Simulation summary

Formula & Space group & Theory & Result \\
\hline
lanthanum gallium germanide (La₄Ga₃Ge) & Pmm2, no. 25 & r²SCAN & La-5d N(E_F) per eV per La atom 0.78; La-4f N(E_F) per eV per La atom 0.060; Ga-4s N(E_F) per eV per Ga atom 0.012; Ga-4p N(E_F) per eV per Ga atom 0.37; Ge-4s N(E_F) per eV per Ge atom 0.008; Ge-4p N(E_F) per eV per Ge atom 0.13 \\
BaPt₂In₂ intermetallic & I4/mmm, no. 139 & r²SCAN & E_f -0.72 eV per atom \\